{"compound": "SrAgGaN", "space_group": "P4/nmm", "method": "PET-MAD-S 1.6 (machine-learned potential)", "cell volume V (Z = 2) [Å³]": 153.0, "volume per atom [Å³]": 19.12}
{"compound": "YGa5N6", "space_group": "P2/m", "method": "PET-OMAD-S (machine-learned potential)", "cell volume (Z = 1) [Å³]": 123.3, "volume per atom [Å³]": 10.28}
{"compound": "Cs2MgTiBr6", "space_group": "P-3m1", "method": "SCAN", "unit-cell volume [Å³]": 325.0, "number of formula units Z": 1}
{"compound": "Hf4IrZn3", "space_group": "Pmmm", "method": "PET-MAD-S 1.6 (machine-learned potential)", "unit cell volume [Å³]": 140.1, "number of formula units Z": 1}
{"compound": "tetradymite (Bi2Te2S)", "space_group": "R-3m", "method": "r2SCAN+rVV10", "unit cell volume (hexagonal axes, 15 atoms) [Å³]": 480.6}
{"compound": "Y2NiGe6", "space_group": "Amm2", "method": "r2SCAN", "cell volume V (18 atoms) [Å³]": 344.2, "volume per atom [Å³]": 19.12}
{"compound": "Sc2InN3", "space_group": "P-3m1", "method": "PBEsol", "volume of the conventional unit cell [Å³]": 69.57, "number of atoms in the cell": 6}
{"compound": "Rb2MnPdF6", "space_group": "P4/mmm", "method": "r2SCAN+U", "unit cell volume [Å³]": 155.2, "number of atoms in the cell": 10, "volume per atom [Å³]": 15.52}
{"compound": "HfSnPtS6", "space_group": "P312", "method": "r2SCAN+rVV10", "unit cell volume [Å³]": 198.9, "number of formula units Z": 1}
{"compound": "Pt2SSe", "space_group": "P-6m2", "method": "MACE-MPA-0 (machine-learned potential)", "conventional cell volume [Å³]": 74.00, "number of formula units Z": 1}
{"compound": "Li16Cu8V7O28(PO4)", "space_group": "P1", "method": "r2SCAN+U", "cell volume V [Å³]": 687.4, "number of formula units Z": 1, "volume per atom [Å³]": 10.74}
{"compound": "L10 TaIr", "method": "mBEEF", "cell volume (Z = 1) [Å³]": 30.57}
{"compound": "C6H12PN3", "space_group": "R3m", "method": "r2SCAN", "unit cell volume (hexagonal axes, Z = 3) [Å³]": 564.3}
{"compound": "MoW2N6", "space_group": "C222", "method": "r2SCAN", "cell volume [Å³]": 372.1, "number of atoms in the cell": 18}
{"compound": "AlSb", "space_group": "Pm-3n", "method": "r2SCAN", "unit cell volume (12 atoms) [Å³]": 440.3}
{"compound": "Pt", "space_group": "Fm-3m", "method": "LDA", "volume of the conventional unit cell [Å³]": 59.40, "number of atoms in the cell": 4}
{"compound": "CaScGeH", "space_group": "P-6m2", "method": "PBEsol", "unit-cell volume (4 atoms) [Å³]": 75.15}
{"compound": "NbVW2", "space_group": "Cm", "method": "SevenNet-l3i5 (machine-learned potential)", "unit cell volume (Z = 8) [Å³]": 510.2}
{"compound": "Zr2GaSi3", "space_group": "C2/m", "method": "PBE", "cell volume (Z = 4) [Å³]": 411.7}
{"compound": "Mg2PtAuGa", "space_group": "C2/c", "method": "HSE06", "conventional cell volume [Å³]": 364.7, "number of formula units Z": 4, "volume per atom [Å³]": 18.24}
{"compound": "HfZrN2IBr", "space_group": "Pm", "method": "HSEsol", "volume of the unit cell [Å³]": 562.3, "number of formula units Z": 4}
{"compound": "beta-NaS", "space_group": "P63/mmc", "method": "r2SCAN+rVV10", "cell volume [Å³]": 171.0, "number of atoms in the cell": 8}
{"compound": "rock-salt TaC", "space_group": "Fm-3m", "method": "r2SCAN", "unit-cell volume (8 atoms) [Å³]": 88.86, "volume per atom [Å³]": 11.11}
{"compound": "ordered Ge0.25Sn0.75O2", "space_group": "Pmmm", "method": "MACE-MPA-0 (machine-learned potential)", "remark": "doubtful: it relaxed to a cell whose proportions differ from the given one's by over 8%", "unit cell volume (12 atoms) [Å³]": 127.7, "volume per atom [Å³]": 10.64}
{"compound": "Pb2CdSnS4", "space_group": "R-3m", "method": "LDA", "volume of the unit cell (hexagonal axes) [Å³]": 549.5, "number of atoms in the cell": 24}
{"compound": "NiRu5", "space_group": "Amm2", "method": "r2SCAN", "cell volume V [Å³]": 156.7, "number of atoms in the cell": 12}
{"compound": "CsBa2Ta3O10", "space_group": "P4/mmm", "method": "r2SCAN", "unit-cell volume (Z = 1) [Å³]": 249.6}
{"compound": "Sr2ZnO3", "space_group": "Immm", "method": "r2SCAN", "unit cell volume [Å³]": 174.7, "number of atoms in the cell": 12}
{"compound": "LaTi2Ir3", "space_group": "P4/mmm", "method": "r2SCAN", "cell volume V [Å³]": 103.1, "number of formula units Z": 1, "volume per atom [Å³]": 17.19}
{"compound": "In2Ga3As5", "space_group": "C2", "method": "PBEsol", "unit-cell volume [Å³]": 495.0, "number of formula units Z": 2}
{"compound": "LaRhGe", "space_group": "P-6m2", "method": "HISS+SOC", "cell volume V (3 atoms) [Å³]": 66.19}
{"compound": "MgCd3Te4", "space_group": "P-4m2", "method": "PBEsol", "volume of the unit cell [Å³]": 271.7, "number of formula units Z": 1}